Simulation summary

According to r2SCAN, Hf2VCN2 (P3m1) has a density of states within about 0.2 eV of the Fermi energy of 0.364 states/eV per atom, an orientationally averaged unscreened plasma frequency of 4.107 eV, an ab-plane unscreened plasma frequency of 4.697 eV, a Drude plasma frequency for light polarized along c of 2.546 eV, a ⟨ρλ⟩ (orientational average) of 13.19 10⁻¹⁶ Ω m² and a basal-plane ρλ of 10.11 10⁻¹⁶ Ω m².
According to r2SCAN, WMo$_{2}$ (P$\bar{3}$m1) has a density of states within about 0.2 eV of the Fermi energy of 0.501 states/eV per atom, a mean Fermi speed of 7.976 10⁵ m/s, an orientationally averaged unscreened plasma frequency of 7.895 eV, an ab-plane unscreened plasma frequency of 7.805 eV, a Drude plasma frequency for light polarized along c of 8.071 eV and a ⟨ρλ⟩ (orientational average) of 7.366 10⁻¹⁶ Ω m².
According to LDA, the (11$\bar{2}$0) surface of SnC (P3m1) (7.2 Å film) (remark: doubtful) has a density of states within about 0.2 eV of the Fermi energy of 0.134 states/eV per atom.
According to r2SCAN, MgAu (P4/nmm) has a density of states within about 0.2 eV of the Fermi energy of 0.337 states/eV per atom, a mean Fermi speed of 9.698 10⁵ m/s, an orientationally averaged unscreened plasma frequency of 7.743 eV, an ab-plane unscreened plasma frequency of 8.044 eV, a Drude plasma frequency for light polarized along c of 7.102 eV and a ⟨ρλ⟩ (orientational average) of 9.721 10⁻¹⁶ Ω m².
According to r2SCAN, alpha-Zr has a density of states within about 0.2 eV of the Fermi energy of 0.839 states/eV per atom, a mean Fermi speed of 3.437 10⁵ m/s, an orientationally averaged unscreened plasma frequency of 4.040 eV, an ab-plane unscreened plasma frequency of 3.923 eV, a Drude plasma frequency for light polarized along c of 4.265 eV and a ⟨ρλ⟩ (orientational average) of 14.74 10⁻¹⁶ Ω m².
According to r2SCAN, Hf$_{2}$Ge (I4/mcm) has a density of states within about 0.2 eV of the Fermi energy of 0.352 states/eV per atom.
According to revPBE, WC-type NbN (+1% biaxial strain in the (11-20) plane) has a density of states within about 0.2 eV of the Fermi energy of 0.104 states/eV per atom, an E(ε) − E(0) of 4.427 meV atom⁻¹ and an average in-plane normal stress (+ tensile, − compressive) of 6.617 GPa.
According to PW91, Se (Pmc21) (at 4.5 GPa) has a density of states within about 0.2 eV of the Fermi energy of 0.451 states/eV per atom and a mean Fermi speed of 11.99 10⁵ m/s.
At the LDA level, TiP-type ZrAs (P63/mmc) (-1% biaxial strain in the (0001) plane) shows a density of states within about 0.2 eV of the Fermi energy of 0.294 states/eV per atom, an E(ε) − E(0) of 2.316 meV atom⁻¹ and an average in-plane normal stress (+ tensile, − compressive) of -1.945 GPa.
At the MS2 level, CaNi$_{2}$Si$_{2}$ (I4/mmm) shows a density of states within about 0.2 eV of the Fermi energy of 0.562 states/eV per atom.
According to r2SCAN, B1 ZrC (-1.5% uniaxial strain along [110]) has a density of states within about 0.2 eV of the Fermi energy of 0.132 states/eV per atom, an orientationally averaged unscreened plasma frequency of 3.199 eV, a ⟨ρλ⟩ (orientational average) of 32.50 10⁻¹⁶ Ω m², an E(ε) − E(0) of 3.808 meV atom⁻¹ and an applied uniaxial stress (σ > 0 for tension) of -6.282 GPa.
According to revTPSS, ZnAgSb (F$\bar{4}$3m) has a density of states within about 0.2 eV of the Fermi energy of 0.297 states/eV per atom and a mean Fermi speed of 10.01 10⁵ m/s.
According to r2SCAN, B2 MgAg has a density of states within about 0.2 eV of the Fermi energy of 0.269 states/eV per atom, a mean Fermi speed of 13.26 10⁵ m/s, an orientationally averaged unscreened plasma frequency of 8.615 eV and a ⟨ρλ⟩ (orientational average) of 9.295 10⁻¹⁶ Ω m².
According to PBEsol, TiWAlC (P6$_{3}$mc) has a density of states within about 0.2 eV of the Fermi energy of 0.417 states/eV per atom, a Voigt–Reuss–Hill shear modulus of 134.3 GPa, a Young's modulus (Voigt–Reuss–Hill average) of 325.2 GPa, an elastic stiffness coefficient c$_{11}$ of 357.5 GPa, an elastic stiffness coefficient c$_{12}$ of 90.27 GPa and an elastic stiffness coefficient c$_{13}$ of 115.1 GPa.
At the r2SCAN level, Os (P6$_{3}$/mmc) shows a density of states within about 0.2 eV of the Fermi energy of 0.554 states/eV per atom, a mean Fermi speed of 8.214 10⁵ m/s, an orientationally averaged unscreened plasma frequency of 8.616 eV, an ab-plane unscreened plasma frequency of 8.086 eV, a Drude plasma frequency for light polarized along c of 9.588 eV and a ⟨ρλ⟩ (orientational average) of 5.586 10⁻¹⁶ Ω m².
In experiments on unstrained Pd (Fm-3m), the plasma energy is 6.5 eV (crystalline, Drude fit). At the PBEsol level, face-centered cubic Pd (+1.12% shear strain between [110] and [001]) shows a density of states within about 0.2 eV of the Fermi energy of 2.116 states/eV per atom, a mean Fermi speed of 2.960 10⁵ m/s, an orientationally averaged unscreened plasma frequency of 7.487 eV, a ⟨ρλ⟩ (orientational average) of 4.019 10⁻¹⁶ Ω m², an E(ε) − E(0) of 0.409 meV atom⁻¹ and a shearing stress of 0.844 GPa.